Computed values

Calculations on CaLaAu (P-62m, #189) with r2SCAN meta-GGA yield a states at the Fermi level of 1.04 per eV per atom.
Calculations on V2BC (Cmcm) with r2SCAN meta-GGA yield a resistivity times mean free path along worst axis of 12.8 ×10⁻¹⁶ Ω m².
Calculations on ZrNiGa5 (P4/mmm) with r2SCAN meta-GGA yield a states at the Fermi level per eV per atom of its element (Zr 4d) of 0.53, a states at the Fermi level per eV per atom of its element (Ni 3d) of 0.36, a states at the Fermi level per eV per atom of its element (Ga 4s) of 0.079 and a states at the Fermi level per eV per atom of its element (Ga 4p) of 0.20.
Calculations on Si$_{15}$As$_5$Te$_{50}$S$_{30}$ glass with r²SCAN+rVV10 (remark: a learned potential made the glass; the alloy has partly unmixed) yield a harmonic heat capacity (100 K) of 0.198 J/(g K), a harmonic heat capacity (150 K) of 0.232 J/(g K), a harmonic heat capacity (200 K) of 0.254 J/(g K), a harmonic heat capacity (250 K) of 0.268 J/(g K), a harmonic heat capacity (300 K) of 0.277 J/(g K) and a harmonic heat capacity (400 K) of 0.289 J/(g K).
With HSE06 hybrid DFT, we obtain for NiAl$_2$Si$_2$ (Immm, #71) a computed band gap of 0.0 eV.
With r2SCAN meta-GGA, we obtain for Ag2AuF6 (P21/c) a states at the Fermi level per eV per atom of its element (Ag 4d) of 0.40, a states at the Fermi level per eV per atom of its element (Au 5d) of 0.047 and a states at the Fermi level per eV per atom of its element (F 2p) of 0.075.
With HSE06 hybrid DFT, we obtain for PbAc$_2$NiO$_6$ (C2/m, #12) a computed least direct gap of 2.30 eV and a computed band gap with spin-orbit coupling of 2.31 eV.
With r2SCAN meta-GGA, we obtain for INiO6Sr (C2, #5) a net magnetic moment of 0.1 μB/atom.
Calculations on LaY$_2$Mg$_3$Ir$_3$ (Amm2, #38) with r2SCAN meta-GGA yield a reflectance (450 nm) of 55 %, a reflectance (550 nm) of 54 %, a reflectance (633 nm) of 56 % and a reflectance (650 nm) of 57 %.
Calculations on V3Zn2N (P4132) with r2SCAN meta-GGA yield a states at the Fermi level of 0.27 per eV per atom.
Calculations on Y6RuTe5 (C2/m) with r²SCAN+rVV10 yield a computed band gap with spin-orbit coupling of 0.00 eV.
Calculations on GdCd$_3$ (P6$_3$/mmc, #194) with r2SCAN meta-GGA yield a mean interband ε2 from 800 to 2500 nm of 47.
With r2SCAN meta-GGA, we obtain for SrCa3Ru4O12 (Pm) a largest atomic moment of 1.13 μB, a magnetisation of 0.40 T, a size of the spin polarisation at Fermi level of 100 % and a lead of parallel spins over the best other order of 48 meV per magnetic atom.
Calculations on PdPt$_2$Zn$_3$ (P4/mmm, #123) with r2SCAN meta-GGA yield an absorption of a small sphere in water (400 to 700 nm) of 22 μm²/μm³ and an absorption of a small sphere in water (700 to 1350 nm) of 5.7 μm²/μm³.
Calculations on Si incorporated on the Y sublattice complexed with Ge incorporated on the Y sublattice in C-type yttrium(III) oxide with HSE06 hybrid DFT (remark: shallow levels aren't counted) yield a lowest stable charge of -2 e.
With r2SCAN meta-GGA, we obtain for LaRh$_2$Cu$_2$B (Cmm2, #35) a states at the Fermi level per eV per atom of its element (La 5d) of 0.58, a states at the Fermi level per eV per atom of its element (La 4f) of 0.059, a states at the Fermi level per eV per atom of its element (Rh 4d) of 0.38, a states at the Fermi level per eV per atom of its element (Cu 3d) of 0.11 and a states at the Fermi level per eV per atom of its element (B 2p) of 0.25.
Calculations on Cs2Cd3SiAs4 (C222) with r²SCAN+rVV10 yield a mean electron effective mass of 0.22 m_e.
With r2SCAN meta-GGA, we obtain for Zr6As2O (C2/m) an elastic constant (C44) of 84.3 GPa, an elastic constant (C55) of 74.3 GPa, an elastic constant (C66) of 85.6 GPa, an elastic constant (C15) of 0.3 GPa, an elastic constant (C25) of 9.4 GPa and an elastic constant (C35) of -13.1 GPa.
With HSE06+D3(BJ), we obtain for C$_{26}$H$_{10}$F$_4$S$_4$ (P2$_1$/c, #14) (at p = 2 GPa) (remark: doubtful: the cell isn't fully relaxed) a lowest optical phonon at the zone centre (negative if imaginary) of 25.11 cm⁻¹.
With r²SCAN+rVV10 shifted to the HSE06 gap, we obtain for 2H-vanadium(IV) sulfide (P6$_3$/mmc, #194) a computed onset above band gap of 0.24 eV, an onset of direct absorption at 10 per μm of 1.27 eV, a direct absorption at 589 nm of 22 per μm and an efficiency of an ideal solar cell 0.5 μm thick by direct absorption of 17.3 %.
With r²SCAN+rVV10, we obtain for γ′-gallium(II) selenide (T = 600 K) a median speed (heat carriers along the best direction) of 1.8 km/s and a median lifetime (heat carriers along the best direction) of 21 ps.
With r²SCAN+rVV10, we obtain for Sr3AsN (Pnma) an isochoric specific heat at 298 K of 0.332 J/(g K).
With r2SCAN meta-GGA, we obtain for Ni15AlGe4 (P4/mmm) a plasma frequency of 1.81 eV, a rms Fermi velocity of 1.61 ×10⁵ m/s, a resistivity times mean free path of 30.0 ×10⁻¹⁶ Ω m², a lowest plasma frequency of 1.52 eV, a highest plasma frequency of 1.94 eV and a resistivity times mean free path along best axis of 25.4 ×10⁻¹⁶ Ω m².
Calculations on electrons in the conduction band of BaAu$_2$Se$_2$ (I4$_1$/amd, #141) with HSE06 + spin-orbit coupling yield a Seebeck coefficient at 600 K (doping 1e+18 per cm³) of -540 μV/K, a Seebeck coefficient at 600 K (doping 1e+19 per cm³) of -343 μV/K, a Seebeck coefficient at 600 K (doping 1e+20 per cm³) of -159 μV/K and a Seebeck coefficient at 600 K (doping 1e+21 per cm³) of -49 μV/K.